Calculated properties

According to r2SCAN, Mg2Ir3Ga2 (No. 166) has a quadrupole coupling size (Ga) of 33.5 MHz and a highest NQR line (Ga) of 16.7 MHz. According to r2SCAN, PrRuSi (No. 129) has an electrons per atom (filled shells, Pr 5d) of 2.2, a band centre from the Fermi level (filled shells, Pr 5d) of -1.89 eV, an electrons per atom (filled shells, Ru 4d) of 7.5, a band centre from the Fermi level (filled shells, Ru 4d) of -2.48 eV, an electrons per atom (filled shells, Si 3p) of 2.7 and a band centre from the Fermi level (filled shells, Si 3p) of -3.06 eV. According to r2SCAN, Au5In (No. 65) has an electrons per atom (filled shells, Au 5d) of 9.7, a band centre from the Fermi level (filled shells, Au 5d) of -4.57 eV, an electrons per atom (filled shells, In 5s) of 1.4, a band centre from the Fermi level (filled shells, In 5s) of -6.23 eV, an electrons per atom (filled shells, In 5p) of 2.4 and a band centre from the Fermi level (filled shells, In 5p) of -4.43 eV. According to r2SCAN, Heusler Co2TiGa has a spin moment of Co of 1.17 μB. According to r2SCAN, Sr3Mn2Cu2P4 (No. 164) has a net magnetic moment of 0.0 μB/atom. According to r2SCAN, La2ZnO4 (No. 62) has a rms displacement at 298 K (O, a) of 0.089 Å, a rms displacement at 298 K (O, b) of 0.095 Å and a rms displacement at 298 K (O, c) of 0.101 Å. At the r2SCAN level, MgAg3In3 (No. 160) shows a shear modulus of 9 GPa and a Young's modulus of 26 GPa. At the evGW0@r2SCAN level, a neutral missing phosphorus atom (VP) (site 1 of 2) in Al3N2P (No. 8) (periodic cell with 36 atoms) shows a theoretical widest gap near the Fermi level of 1.025 eV and a theoretical gap between filled and empty levels of 1.025 eV. According to r2SCAN, TmNiSi2 (No. 63) has a volume of 16 Å³/atom. According to r2SCAN, Sc3CuAg2 (No. 123) has a width of hyperbolic range of 0.00 eV and a mean interband ε2 from 800 to 2500 nm of 19. At the HSE06 level, WRh3 (No. 221) (remark: doubtful: it includes the strain energy of another functional's geometry) shows a formation energy of -0.3 eV/atom. According to r2SCAN+rVV10, C4H4BrKN2O3 (P21/c) has a field gradient Vzz (K) of 0.93 ×10²¹ V/m², a field gradient's asymmetry (K) of 0.78, a quadrupole coupling size (K) of 1.36 MHz, a highest NQR line (K) of 0.746 MHz, a field gradient Vzz (Br) of 3.59 ×10²¹ V/m² and a field gradient's asymmetry (Br) of 0.92.